First-principles data

* ordered Mg0.25Zn0.75Te [I-42m], valence-band holes: HSE06+SOC Seebeck coefficient at 600 K (doping 1e+18 per cm³) 569 μV/K, Seebeck coefficient at 600 K (doping 1e+19 per cm³) 372 μV/K, Seebeck coefficient at 600 K (doping 1e+20 per cm³) 186 μV/K, Seebeck coefficient at 600 K (doping 1e+21 per cm³) 63 μV/K
* Al substituting for Si at the MoSi2(110)/Si(111) interface, 0.49×10¹⁴ per cm²: r2SCAN (remark: an idealized interface; this method failed its lab check) shift of the electron barrier (doped less clean) 0.04 eV